Calculated properties

At the PET-OMat-S (machine-learned potential) level, B2AsSb [P-4m2] shows a volume of 16.2 Å³/atom. According to r2SCAN meta-GGA, CrSn₂TaO₆ [R3] has a volume of 16.5 Å³/atom.